{"formula": "Fe2Pd5Pt5", "sg": "No. 12", "xc": "DFT (r2SCAN)", "magnetisation [T]": 0.68, "spin polarisation at Fermi level [%]": -20}
{"formula": "La8As3P4", "sg": "No. 12", "xc": "r²SCAN+rVV10", "magnetisation [T]": 0.034}
{"formula": "Ca2AgZnF8", "sg": "No. 2", "xc": "DFT (r2SCAN)", "magnetisation [T]": 0.074}
{"formula": "KUCl6", "sg": "C2", "xc": "r²SCAN+U", "magnetisation [T]": 0.040}
{"formula": "CsInUBr6", "sg": "No. 163", "xc": "r²SCAN+U", "magnetisation [T]": 0.057}